Computed values

crystal; space group; system; functional; result; experiment
MgAl28O42; P3; -; r²SCAN, harmonic; "band-edge frequency ratio f_upper/f_lower of the first phononic bandgap calculated with r2SCAN (1 if no gap exists) 1; zero-point energy (ZPE) calculated with r2SCAN 91.4 meV atom⁻¹; r2SCAN vibrational entropy at 298 K 767 J/(mol K)"; -
Ba3V2O8; R-3m; -; r²SCAN, harmonic; "band-edge frequency ratio f_upper/f_lower of the first phononic bandgap calculated with r2SCAN (1 if no gap exists) 1.36; zero-point energy (ZPE) calculated with r2SCAN 61.5 meV atom⁻¹; r2SCAN vibrational entropy at 298 K 337 J/(mol K)"; -
KIO₃; R3c; -; r²SCAN, harmonic; "band-edge frequency ratio f_upper/f_lower of the first phononic bandgap calculated with r2SCAN (1 if no gap exists) 1.66; zero-point energy (ZPE) calculated with r2SCAN 52.5 meV atom⁻¹; r2SCAN vibrational entropy at 298 K 152.0 J/(mol K)"; KIO3 (monoclinic): standard entropy 151 J/(mol K)
calcite-type InBO₃; -; -; r²SCAN, harmonic; "band-edge frequency ratio f_upper/f_lower of the first phononic bandgap calculated with r2SCAN (1 if no gap exists) 1.07; zero-point energy (ZPE) calculated with r2SCAN 97.5 meV atom⁻¹; r2SCAN vibrational entropy at 298 K 76.5 J/(mol K)"; -
Ti₃NbC; C2/m; -; r²SCAN, harmonic; "band-edge frequency ratio f_upper/f_lower of the first phononic bandgap calculated with r2SCAN (1 if no gap exists) 1.04; zero-point energy (ZPE) calculated with r2SCAN 50.6 meV atom⁻¹; r2SCAN vibrational entropy at 298 K 123.0 J/(mol K)"; -
La₃RuSn₂; Pnma; -; r²SCAN, harmonic; "band-edge frequency ratio f_upper/f_lower of the first phononic bandgap calculated with r2SCAN (1 if no gap exists) 1; zero-point energy (ZPE) calculated with r2SCAN 18.0 meV atom⁻¹; r2SCAN vibrational entropy at 298 K 278.4 J/(mol K)"; -
Na2InAlS4; I-4; -; r²SCAN, harmonic; "band-edge frequency ratio f_upper/f_lower of the first phononic bandgap calculated with r2SCAN (1 if no gap exists) 1.11; zero-point energy (ZPE) calculated with r2SCAN 39.2 meV atom⁻¹; r2SCAN vibrational entropy at 298 K 252.0 J/(mol K)"; -
Tb₃Al; P6₃/mmc; -; r²SCAN, harmonic; "band-edge frequency ratio f_upper/f_lower of the first phononic bandgap calculated with r2SCAN (1 if no gap exists) 1.33; zero-point energy (ZPE) calculated with r2SCAN 20.9 meV atom⁻¹; r2SCAN vibrational entropy at 298 K 177.6 J/(mol K)"; -
NbPdTe₂; P2₁/c; -; r²SCAN+rVV10, harmonic; "band-edge frequency ratio f_upper/f_lower of the first phononic bandgap calculated with r2SCAN (1 if no gap exists) 1.05; zero-point energy (ZPE) calculated with r2SCAN 24.5 meV atom⁻¹; r2SCAN vibrational entropy at 298 K 159.6 J/(mol K)"; -
SrFeIrO6; P312; -; harmonic phonons (r²SCAN, with PBEsol+U's Born charges); "band-edge frequency ratio f_upper/f_lower of the first phononic bandgap calculated with r2SCAN (1 if no gap exists) 1.06; zero-point energy (ZPE) calculated with r2SCAN 68.0 meV atom⁻¹; r2SCAN vibrational entropy at 298 K 176.4 J/(mol K); CV(298 K) from r2SCAN harmonic phonons 169.2 J/(mol K)"; -
V₃Cr₂; I4/mmm; -; r²SCAN, harmonic; "band-edge frequency ratio f_upper/f_lower of the first phononic bandgap calculated with r2SCAN (1 if no gap exists) 1; zero-point energy (ZPE) calculated with r2SCAN 41.6 meV atom⁻¹; r2SCAN vibrational entropy at 298 K 126.5 J/(mol K)"; -
LiCuIn₂Te₄; I4̄2m; element: Cu; r²SCAN+rVV10, harmonic; "band-edge frequency ratio f_upper/f_lower of the first phononic bandgap calculated with r2SCAN (1 if no gap exists) 1.08; zero-point energy (ZPE) calculated with r2SCAN 25.6 meV atom⁻¹; r2SCAN vibrational entropy at 298 K 332.8 J/(mol K); copper phonon band centre ωav (r2SCAN) 122 cm-1; mean force constant of Cu (r2SCAN) 65 N/m; RMS displacement of Cu along one axis at 0 K (r2SCAN) 0.0546 angstrom"; -
Ni2Ge; P-62m; -; r²SCAN, harmonic; "band-edge frequency ratio f_upper/f_lower of the first phononic bandgap calculated with r2SCAN (1 if no gap exists) 1; zero-point energy (ZPE) calculated with r2SCAN 34.1 meV atom⁻¹; r2SCAN vibrational entropy at 298 K 93.0 J/(mol K)"; -
Zr₂As₃Se; P4mm; -; r²SCAN, harmonic; "band-edge frequency ratio f_upper/f_lower of the first phononic bandgap calculated with r2SCAN (1 if no gap exists) 1; zero-point energy (ZPE) calculated with r2SCAN 30.3 meV atom⁻¹; r2SCAN vibrational entropy at 298 K 195.6 J/(mol K)"; -
Nb₃B₂; P4/mbm; -; r²SCAN, harmonic; "band-edge frequency ratio f_upper/f_lower of the first phononic bandgap calculated with r2SCAN (1 if no gap exists) 1.6; zero-point energy (ZPE) calculated with r2SCAN 64.2 meV atom⁻¹; r2SCAN vibrational entropy at 298 K 90.5 J/(mol K)"; -
Mg₂P₂O₆·10H₂O; Cm; -; r²SCAN+rVV10, harmonic; "band-edge frequency ratio f_upper/f_lower of the first phononic bandgap calculated with r2SCAN (1 if no gap exists) 1.03; zero-point energy (ZPE) calculated with r2SCAN 196.3 meV atom⁻¹; r2SCAN vibrational entropy at 298 K 484 J/(mol K)"; -
CuIn₃Se₅; P2₁; -; r²SCAN+rVV10, harmonic; "band-edge frequency ratio f_upper/f_lower of the first phononic bandgap calculated with r2SCAN (1 if no gap exists) 1.17; zero-point energy (ZPE) calculated with r2SCAN 24.8 meV atom⁻¹; r2SCAN vibrational entropy at 298 K 365.4 J/(mol K)"; CuIn3Se5 (phase not stated): standard entropy 373 J/(mol K) (298 K, EMF)
BaMgF4; Cmc21; -; r²SCAN, harmonic; "band-edge frequency ratio f_upper/f_lower of the first phononic bandgap calculated with r2SCAN (1 if no gap exists) 1.02; zero-point energy (ZPE) calculated with r2SCAN 46.9 meV atom⁻¹; r2SCAN vibrational entropy at 298 K 157.2 J/(mol K)"; -
Ba3SiO5; I4/mcm; -; r²SCAN, harmonic; "band-edge frequency ratio f_upper/f_lower of the first phononic bandgap calculated with r2SCAN (1 if no gap exists) 1.16; zero-point energy (ZPE) calculated with r2SCAN 57.2 meV atom⁻¹; r2SCAN vibrational entropy at 298 K 248.4 J/(mol K)"; -
InPb₂Sb; I4̄2d; -; r²SCAN+rVV10, harmonic; "band-edge frequency ratio f_upper/f_lower of the first phononic bandgap calculated with r2SCAN (1 if no gap exists) 1.12; zero-point energy (ZPE) calculated with r2SCAN 16.8 meV atom⁻¹; r2SCAN vibrational entropy at 298 K 209.6 J/(mol K)"; -
LaNiGe₃; Cmmm; -; r²SCAN, harmonic; "band-edge frequency ratio f_upper/f_lower of the first phononic bandgap calculated with r2SCAN (1 if no gap exists) 1.05; zero-point energy (ZPE) calculated with r2SCAN 28.4 meV atom⁻¹; r2SCAN vibrational entropy at 298 K 177.5 J/(mol K)"; -
Ca₃N; R3̄c; -; r²SCAN+rVV10, harmonic; "band-edge frequency ratio f_upper/f_lower of the first phononic bandgap calculated with r2SCAN (1 if no gap exists) 1; zero-point energy (ZPE) calculated with r2SCAN 40.5 meV atom⁻¹; r2SCAN vibrational entropy at 298 K 116.8 J/(mol K)"; -
Y₂Hf₃N₆; C2/m; -; r²SCAN, harmonic; "band-edge frequency ratio f_upper/f_lower of the first phononic bandgap calculated with r2SCAN (1 if no gap exists) 1; zero-point energy (ZPE) calculated with r2SCAN 62.6 meV atom⁻¹; r2SCAN vibrational entropy at 298 K 231 J/(mol K)"; -
double perovskite Ba₂MgWO₆; -; -; r²SCAN, harmonic; "band-edge frequency ratio f_upper/f_lower of the first phononic bandgap calculated with r2SCAN (1 if no gap exists) 1.06; zero-point energy (ZPE) calculated with r2SCAN 60.0 meV atom⁻¹; r2SCAN vibrational entropy at 298 K 220 J/(mol K)"; -
CsSc₄Se₆; P2/m; -; r²SCAN, harmonic; "band-edge frequency ratio f_upper/f_lower of the first phononic bandgap calculated with r2SCAN (1 if no gap exists) 1.09; zero-point energy (ZPE) calculated with r2SCAN 27.8 meV atom⁻¹; r2SCAN vibrational entropy at 298 K 405 J/(mol K)"; -
ThRu; Cmcm; -; r²SCAN, harmonic; "band-edge frequency ratio f_upper/f_lower of the first phononic bandgap calculated with r2SCAN (1 if no gap exists) 1; zero-point energy (ZPE) calculated with r2SCAN 18.4 meV atom⁻¹; r2SCAN vibrational entropy at 298 K 90.6 J/(mol K)"; standard entropy 61.3 J/(mol K) (orthorhombic, 298 K)
La3SbI3; I4132; -; r²SCAN, harmonic; "band-edge frequency ratio f_upper/f_lower of the first phononic bandgap calculated with r2SCAN (1 if no gap exists) 1.29; zero-point energy (ZPE) calculated with r2SCAN 16.7 meV atom⁻¹; r2SCAN vibrational entropy at 298 K 343.0 J/(mol K)"; -
Hf₂ZrIrN; Cmcm; -; r²SCAN, harmonic; "band-edge frequency ratio f_upper/f_lower of the first phononic bandgap calculated with r2SCAN (1 if no gap exists) 1.07; zero-point energy (ZPE) calculated with r2SCAN 37.9 meV atom⁻¹; r2SCAN vibrational entropy at 298 K 157.5 J/(mol K)"; -
Sc₂TiN₂; Immm; -; r²SCAN, harmonic; "band-edge frequency ratio f_upper/f_lower of the first phononic bandgap calculated with r2SCAN (1 if no gap exists) 1.22; zero-point energy (ZPE) calculated with r2SCAN 63.6 meV atom⁻¹; r2SCAN vibrational entropy at 298 K 87.0 J/(mol K)"; -
MnNi₃Ge₂; P6₃/mmc; -; r²SCAN, harmonic; "band-edge frequency ratio f_upper/f_lower of the first phononic bandgap calculated with r2SCAN (1 if no gap exists) 1; zero-point energy (ZPE) calculated with r2SCAN 32.1 meV atom⁻¹; r2SCAN vibrational entropy at 298 K 193.8 J/(mol K)"; -
LuB2C2; P4/mbm; -; r²SCAN, harmonic; "band-edge frequency ratio f_upper/f_lower of the first phononic bandgap calculated with r2SCAN (1 if no gap exists) 1.13; zero-point energy (ZPE) calculated with r2SCAN 108.8 meV atom⁻¹; r2SCAN vibrational entropy at 298 K 71.0 J/(mol K)"; -
Sc₇GeS₅; Cmcm; -; r²SCAN, harmonic; "band-edge frequency ratio f_upper/f_lower of the first phononic bandgap calculated with r2SCAN (1 if no gap exists) 1.09; zero-point energy (ZPE) calculated with r2SCAN 40.8 meV atom⁻¹; r2SCAN vibrational entropy at 298 K 352 J/(mol K)"; -